DFT results

formula & symmetry & functional & remark & SrO–SrS mixing energy (Fm-3m endmembers as reference) [meV per atom] \\
\hline
Sr₄S₃O & Pm-3m, cubic & DFT-PBEsol & doubtful: the cell and its end members may not have kept one structure & 153.7 \\